Calculated properties

Crystal & Space group & Case & Functional & Remark & Result \\
\hline
Zr6CO & R32, rhombohedral & (0001)-oriented surface, outermost layer a half layer of O, subsurface 3 Zr & r2SCAN & - & mean surface energy γ 1.82 J m⁻²; average tensile surface stress (τ11 + τ22)/2 0.7 N/m \\
spinel magnesium thioindate & - & (100)-oriented surface, outermost layer a half layer of Mg, subsurface In2S4, from the bulk band edges & r2SCAN & - & CBM depth below vacuum 4.41 eV \\
ZrAlGe & P-62m, hexagonal & - & r2SCAN & - & ρ 5.987 g/cc; average nearest-neighbor distance 2.630 Å; unit cell dimension a 6.916 Å; cell length c 3.833 Å; average of the 11 shortest interatomic distances from the Zr site 2.960 Å \\
NaPd3O4 & Pm-3n, cubic & - & r2SCAN & - & lightness (L*) 69; CIE 1976 a* coordinate -4; CIELAB b* 5; chroma C* 6 \\
Ca3AgIn3Sn2 & P-62m, hexagonal & - & r2SCAN & - & Ca 3d PDOS at EF (states/eV/Ca atom) 0.16; Ag 4d PDOS at EF (states/eV/Ag atom) 0.040; In 5s PDOS at EF (states/eV/In atom) 0.076; In 5p PDOS at EF (states/eV/In atom) 0.20; Sn 5s PDOS at EF (states/eV/Sn atom) 0.028; Sn 5p PDOS at EF (states/eV/Sn atom) 0.21 \\
BaPd4Al8 & I4/mmm & - & r2SCAN & - & interband imaginary permittivity ε″ at 3 eV 15; interband imaginary permittivity ε″ at 5 eV 6.7 \\
NaTl2F7 & R-3m, rhombohedral & - & HSE06 & - & theoretical min. direct gap 4.12 eV; theoretical E_gap with SO coupling 3.58 eV; theoretical direct gap Eg,dir with spin-orbit coupling included 4.11 eV \\
Ba3SrTe2O9 & P-3m1, trigonal & - & r2SCAN & - & reflectivity at 450 nm 8 %; reflectivity at 550 nm 7 %; reflectivity at 633 nm 19 %; reflectivity at 650 nm 22 % \\
Ta4Mo & R-3m, rhombohedral & - & r²SCAN+rVV10 & - & DOS within ~0.2 eV of EF 1.000 states/eV per atom \\
sodium orthostannate & Cmcm, orthorhombic & - & r2SCAN & - & E_above_hull 50 meV/atom; cohesive energy 3.79 eV per atom; ρ 3.41 g/cc; formation enthalpy with spin-orbit coupling -1.684 eV per atom \\
K2Li(NH2)3 & P42/m, tetragonal & p-type carriers & r²SCAN+SOC & The holes are so heavy that they may hop rather than move in bands, which the calculation assumes & (PF/τ)_max (300 K) 4.4 ×10¹⁰ W/(m K² s); (PF/τ)_max (600 K) 5.7 ×10¹⁰ W/(m K² s); (PF/τ)_max (900 K) 5.7 ×10¹⁰ W/(m K² s) \\
ZrTa4Nb & P-3m1, trigonal & - & r2SCAN & - & closest Ta–Ta contact distance 2.87 Å; NN Ta–Nb separation 2.89 Å; NN Zr–Nb separation 2.89 Å \\
Al3PSb2 & I-4m2, tetragonal & - & r2SCAN & without LO-TO splitting & highest phonon wavenumber at q = 0 (without LO–TO splitting) 389 cm⁻¹ \\
La2MgIn & Pmmm, orthorhombic & - & r2SCAN & - & NN La–In separation 3.42 Å; NN La–Mg separation 3.52 Å \\
Sc6Ni2RuIr3 & C2/m, monoclinic & - & HSE06 & - & enthalpy of formation -0.94 eV per atom \\
TiW2Fe & Fm-3m, cubic & double counting: fixed, bands: pbesol, kelvin: 600 & PBEsol+DMFT at 600 K with a fixed double counting, paramagnetic & - & energy gap from paramagnetic DMFT 0.0 eV; correlation-induced mass enhancement calculated with DMFT 1.59; Sommerfeld coefficient γ per formula unit from DMFT 19.2 mJ/(mol K²); largest screened local moment along one axis from paramagnetic DMFT 0.82 μB; largest instantaneous local magnetic moment along one axis from DMFT 1.96 μB \\
RbNa2BiF6 & R3, rhombohedral & - & r2SCAN & - & Rb 4p PDOS per atom integrated over occupied states 6.0; band center ε_4p − E_VBM of occupied Rb states -7.79 eV; Bi 6s PDOS per atom integrated over occupied states 1.8; band center ε_6s − E_VBM of occupied Bi states -7.09 eV; Bi 6p PDOS per atom integrated over occupied states 1.0; band center ε_6p − E_VBM of occupied Bi states -3.41 eV \\
Mg2SiS4 & Fd-3m, cubic & - & LDA & doubtful & one-third of the trace of the high-frequency dielectric tensor 6.146; directionally averaged long-wavelength refractive index 2.479 \\
Ca2ScCrO6 & P21/c, monoclinic & - & r²SCAN+U & - & electric field gradient Vzz at Ca -2.26 ×10²¹ V/m²; asymmetry parameter η of the Ca EFG tensor 0.23; unsigned quadrupole coupling constant (QCC) of Ca 2.23 MHz; highest nuclear quadrupole resonance frequency of calcium 0.476 MHz; electric field gradient Vzz at Sc 2.77 ×10²¹ V/m²; asymmetry parameter η of the Sc EFG tensor 0.32 \\
SrSiF & R-3m, rhombohedral & calculated at 300 K & r2SCAN & - & heat-carrier mean free path (median) 39 nm; median speed of heat-carrying phonons 2.8 km s⁻¹; median heat-carrier lifetime 15 ps \\
Sn2SbTe2Se & Pm & - & rVV10 & - & cell volume per atom 33.2 Å³/atom \\
corundum-type Co4Nb2O9 & - & - & revPBE & - & theoretical energy gap 0.09 eV \\
BaP3 & C2/m, monoclinic & - & r²SCAN+SOC & - & valence-band spin splitting Δv 0.00 meV; spin-splitting parameter α of the valence band 0.00 eV Å; spin splitting of the conduction band 0.00 meV; spin-splitting coefficient α for conduction electrons 0.00 eV Å \\
Cs2La2CeSe6 & C2/m, monoclinic & - & r²SCAN+rVV10 & - & Cs 5p PDOS per atom integrated over occupied states 6.0; band center ε_5p − E_VBM of occupied Cs states -7.70 eV; La 5d PDOS per atom integrated over occupied states 1.7; La 4f PDOS per atom integrated over occupied states 0.2; band center ε_4f − E_VBM of occupied La states -0.57 eV; Ce 5d PDOS per atom integrated over occupied states 2.1 \\
RbTaH2Cl8 & P-1, triclinic & - & r²SCAN+SOC & - & r2SCAN Eg w/ SOC 3.10 eV \\
ScZr4Ru5 & P4/mmm & - & r2SCAN & - & enthalpy of formation -0.74 eV per atom \\
CaNbF7 & P21/m, monoclinic & - & HSE06 & - & theoretical min. direct gap 6.85 eV; theoretical E_gap with SO coupling 6.77 eV \\
EuRu2GeAs & I4mm, tetragonal & - & r2SCAN & - & ρλ product along the least favorable axis 20.7 ×10⁻¹⁶ Ω m²; current spin polarization -18 % \\
KIrBeH6 & P312 & - & r2SCAN & - & mh* (ab plane) 1.1 m_0; hole effective mass along c 4.4 m_0 \\
LaCuO3 & Ama2 & Hf substituting for La, 1 in 6 & MACE-MPA-0 (machine-learned potential) & - & substitution energy -0.95 eV \\
YMgTiS4 & Imma, orthorhombic & - & r2SCAN & - & electron effective mass 0.79 m_0 \\
Fe2SnSb2 & C2/c & 121Sb Mössbauer spectrum & r2SCAN & - & Sb isomer shift δ (vs. InSb) -0.41 mm/s; quadrupole coupling eQV_zz at the Sb site -9.96 mm/s; electric field gradient Vzz at Sb 22.7 ×10²¹ V/m²; asymmetry parameter η of the Sb EFG tensor 0.22 \\